Within r2SCAN+U, NiMgGe₂O₆ (C2/c) is found to have an average Mg Bader charge of 1.77 e, an average Ni Bader charge of 1.39 e, an average Ge Bader charge of 2.47 e and an average O Bader charge of -1.35 e.
IrNa₂Fr₂O₄ (C2/m) was studied in DFT (r2SCAN), where its average Fr Bader charge equals 0.82 e, its average Na Bader charge equals 0.87 e, its average Ir Bader charge equals 1.37 e and its average O Bader charge equals -1.19 e.
Within r2SCAN+rVV10, AgK₂GeBr₆ (P2₁/c) is found to have an average K Bader charge of 0.86 e, an average Ag Bader charge of 0.57 e, an average Ge Bader charge of 1.13 e and an average Br Bader charge of -0.57 e.
Within r2SCAN+rVV10, Cs4AuI2Br (P2/m) is found to have an average Cs Bader charge of 0.81 e, an average Au Bader charge of -0.79 e, an average I Bader charge of -0.81 e and an average Br Bader charge of -0.84 e.
HfCuAgSe₃ (Cmcm) was studied in DFT (r2SCAN), where its average Ag Bader charge equals 0.49 e, its average Cu Bader charge equals 0.30 e, its average Hf Bader charge equals 2.06 e and its average Se Bader charge equals -0.95 e.
La2Au4Zn3Al (P-4m2) was studied in DFT (r2SCAN), where its average La Bader charge equals 1.65 e, its average Au Bader charge equals -1.39 e, its average Zn Bader charge equals 0.25 e and its average Al Bader charge equals 1.51 e.
Zr5Ga2Sn (I4/mcm) was studied in DFT (r2SCAN), where its average Zr Bader charge equals 1.06 e, its average Ga Bader charge equals -1.66 e and its average Sn Bader charge equals -1.96 e.
PtPd₃Sb₂ (Cmc2₁) was studied in DFT (r2SCAN), where its average Pd Bader charge equals -0.21 e, its average Pt Bader charge equals -0.65 e and its average Sb Bader charge equals 0.64 e.